Calculated properties

r²SCAN gives LiCd4Ge5O14(OH) (P-1) a K_0 of 89 GPa.

r²SCAN predicts that NS3Y4 (I4/mmm) has a calculated E_g of 0.00 eV.

r2SCAN+rVV10 predicts that Rb2NbBr6 (I4/mmm) has an electron eff. mass (ab plane) of 1.9 mₑ and an effective mass of electrons along the crystallographic c axis of 1.1 mₑ.

r2SCAN+DMFT at 600 K with a fixed double counting, paramagnetic gives CLaMn2Si (Cmcm) (double counting: fixed, bands: r2scan, kelvin: 600) a DMFT-calculated electronic gap of the paramagnet of 0.0 eV and a long-time local moment from DMFT of 1.42 μ_B.

r2SCAN+rVV10 gives INTh (P4/nmm) a conduction-band effective mass of 0.80 mₑ.

r2SCAN + spin-orbit coupling gives Ag2GeHgS4 (Pc) (remark: The undoped crystal's own electrons and holes change the coefficient by 10 μV/K or more up to 10¹⁹ per cm³ at 900 K, and the second set's often at heavier doping and lower temperature too. Those values hang on the gap, and on giving electrons and holes the same relaxation time. r2SCAN usually makes a gap too narrow. HSE06 gives these bands a gap of 1.54 eV) an intrinsic Seebeck coefficient at 600 K with DOS scattering of -694 μV K⁻¹ and an intrinsic Seebeck coefficient at 900 K with DOS scattering of -444 μV K⁻¹.

HSE06 gives CaCd3Cl12Rb4 (Im-3m) a calculated E_g of 4.17 eV.

HSE06 predicts that BrGdSi (P-3m1) has a calculated E_g of 0.00 eV.

r²SCAN predicts that BaIr2In8 (C2/m) has a Ba 5d PDOS at E_F (states/eV/Ba atom) of 0.42, an Ir 5d PDOS at E_F (states/eV/Ir atom) of 0.44, an In 5s PDOS at E_F (states/eV/In atom) of 0.036 and an In 5p PDOS at E_F (states/eV/In atom) of 0.21.

r2SCAN+rVV10 gives BNO10Pb6 (Pmmn) a density ρ of 7.84 g/cm³.

HSE06 predicts that N replacing O in hexagonal GeO2 has an acceptor ionization energy (-/0) of 3.49 eV and a trap depth E_c − E_t (-/0) of 1.97 eV.

r²SCAN predicts that CaCdF8NaY (I-4m2) has an abs(C_Q) for Ca of 0.108 MHz, a highest ν_NQR(Ca) of 0.023 MHz, an electric field gradient V_zz at Y of -1.18 ×10²¹ V/m², an EFG asymmetry (Y) of 0.00, an electric field gradient V_zz at Cd of -0.047 ×10²¹ V/m² and an EFG asymmetry (Cd) of 0.00.